DFT results

r2SCAN+U shifted to the HSE06 gap gives PbMn2F8 (space group I-42m) a n_∞ of 1.69, an electronic contribution to the dielectric constant of 2.85, an optical constant n at 589 nm of 1.72, a double refraction at long wavelengths of 0.053, a 589 nm birefringence of 0.053 and a reciprocal dispersive power of 25. r2SCAN+rVV10 gives EuMg2Bi2 (space group P-3m1) a K/μ of 1.46, a P-wave velocity V_P of 3.37 km/s, a transverse sound velocity of 2.01 km/s, a mean sound speed of 2.23 km/s, a Debye temperature (Θ_D) of 212 K and an amorphous limit of the lattice thermal conductivity of 0.42 W m⁻¹ K⁻¹. GAM gives ScAsO4 (space group Pbcn) a harmonic mean of the directional hole effective masses of 4.326 m₀. r2SCAN+rVV10 predicts that La4CoBiSb (space group Cmcm) has a 5p-projected local density of states at the Fermi level per eV per antimony atom of 0.099. r2SCAN meta-GGA gives NbVO4 (space group I41md) a ρ of 5.22 g cm⁻³, a ΔE vs. competing phases of -28 meV per atom and an E_coh of 6.54 eV/atom. r2SCAN meta-GGA predicts that Pr2MgPdO6 (space group P21/c) (remark: 4f levels left out) has a theoretical direct gap E_g^dir of 2.10 eV. SG4 predicts that Hg2SnGeAs2P2 (space group C2) (1 + 1 superlattice) has an E_form of 0.05 eV/atom. r2SCAN+U gives Fr2CoSiO4 (space group Cmc2_1) an energy above hull (E_hull) of 0.0 meV per atom, a ρ of 6.34 g cm⁻³ and a spin-orbit-corrected formation energy per atom of -2.209 eV/atom.